First-principles data

Q: What does r2SCAN give for pyrochlore Cd<sub>2</sub>Ru<sub>2</sub>O<sub>7</sub>?
A: The shear elastic modulus is 89.5 GPa, the Young modulus is 231 GPa, the Poisson's ratio is 0.29, the crystallographic density D<sub>x</sub> is 6.88 g/cc, the modulus of hydrostatic compression is 181 GPa and the universal elastic anisotropy (A<sub>U</sub>) is 0.05.

Task: estimate the r2SCAN result for HfIrPt<sub>2</sub> (P4/mmm) (remark: metallic, and in good metals electrons carry most of the heat).
Answer: Pugh's ratio B/G 2.00, longitudinal speed of sound 4.72 km/s, transverse wave speed c<sub>T</sub> 2.59 km/s, mean sound speed 2.88 km/s, θ<sub>Debye</sub> 342 K and minimum phonon thermal conductivity 0.88 W/(m K)